First-principles data

Co3CrS4 (space group P-43m) was studied in r²SCAN, where its hydrostatic bulk modulus equals 45.5 GPa. The (110) surface of Hf2RuRh (space group Fm-3m) (9.1 Å film) was studied in BEEF-vdW, where its density of states within about 0.2 eV of the Fermi level equals 0.577 states/eV per atom. Within r2SCAN+rVV10, La3InTe2 (space group Immm) is found to have an elastic constant (C11) of 82.1 GPa, an elastic constant (C12) of 11.9 GPa, an elastic constant (C13) of 62.0 GPa, an elastic constant (C22) of 139 GPa, an elastic constant (C23) of 12.6 GPa and an elastic constant (C33) of 89.6 GPa. Within r²SCAN, CuMgZn2S4 (space group I-42m) is found to have a net magnetic moment of 0.1 μB per atom. Within r²SCAN, Pt3Pd2In (space group Fddd) (at a pressure of 2.5 GPa) is found to have a lattice constant a of 5.663 Å, a lattice constant b of 7.866 Å, a lattice constant c of 16.83 Å, a density of 16.17 g/cm³, a mean distance to the nearest neighbour of 2.766 Å and a shortest distance from In to its first shell of neighbours of 2.780 Å. CuGa (space group C2/m) was studied in r²SCAN, where its volume equals 14 Å³ per atom. Within r2SCAN+U, ZnFeGe2O6 (space group C2/c) is found to have a largest spin moment within a sphere of 3.48 μB. Within r²SCAN, La6Au2N (space group P21/c) is found to have a mean Bader charge (La) of 1.04 e, a mean Bader charge (Au) of -2.09 e and a mean Bader charge (N) of -1.82 e. MnTiVSe4 (space group Cm) (for T = 600 K) was studied in r²SCAN, where its median free path (heat carriers) equals 9.3 nm, its median speed (heat carriers) equals 2.4 km/s and its median lifetime (heat carriers) equals 3.7 ps. ZnAu2O4 (space group I4_1/a) was studied in HSE, where its electronic permittivity equals 6.68, its refractive index equals 2.58, its birefringence equals 0.263, its reflectance below the gap equals 0.195 and its electronic polarisability equals 13.1 Å³ per formula unit. Within r²SCAN, HfNb2N (space group Cmc2_1) is found to have a volume of 16 Å³ per atom. Within r2SCAN + SOC, SrIr2Ge2 (space group I4/mmm) (remark: The undoped crystal's own electrons and holes change the coefficient by 10 μV/K or more up to 10²¹ per cm³ at 300 K, up to 10²¹ at 600 K and up to 10²¹ at 900 K, and the second set's often at heavier doping and lower temperature too. Those values, of which some even have their sign reversed, hang on the overlap, and on giving electrons and holes the same relaxation time. HSE06 gives these bands no gap) is found to have a undoped Seebeck coefficient with scattering by density of states (300 K) of 1 μV/K, a undoped Seebeck coefficient with scattering by density of states (600 K) of 1 μV/K and a undoped Seebeck coefficient with scattering by density of states (900 K) of 1 μV/K.